Computed values

* cubic Cu6ZnO8 in Fm-3m: PBEsol+DMFT electronic heat capacity coefficient γ 49.02 mJ/(mol K²)